DFT results

| Compound | Symmetry | System | Theory | Result |
|---|---|---|---|---|
| Pb3 S1 Se2 | Pmmn, orthorhombic | - | HSE06 with spin-orbit coupling | calculated band gap 0.20 eV |
| BaPr2CoS5 | I4/mcm | at 300 K | r²SCAN | a-axis lattice thermal conductivity 1.5 W/mK; lattice thermal conductivity along [010] 1.5 W/mK; lattice thermal conductivity along the c axis 1.5 W/mK |
| Sr2InAlSe5 | Cmc21 | - | r²SCAN+rVV10 | calculated band gap 1.78 eV |
| Ba1 Nb2 O6 | C222$_{1}$, orthorhombic | neutral O vacancy defect (Vac$_\text{O}$) | HSE06 | change in net magnetic moment per vacancy 0.00 μB |